DFT results

ScZr5N4 [C2/m] by r2SCAN meta-GGA -> unit cell volume 289.8 Å³, number of atoms in the cell 20
ScTaFeRu [P4mm] by r2SCAN meta-GGA -> unit cell volume 61.56 Å³, number of atoms in the cell 4